| crystal | space group | theory | electron λ_mfp (300 K, r2SCAN, any SOC correction applied) [nm] | ρ_ph(300 K) [μΩ·cm] |
|---|---|---|---|---|
| Zr2CdN | P6_3/mmc, #194 | phonons alone in r2SCAN, at 300 K | 7.5 | 24.50 |
| Ti8ON4 | P-4m2, #115 | phonons alone in r2SCAN, at 300 K | 2.5 | 85.75 |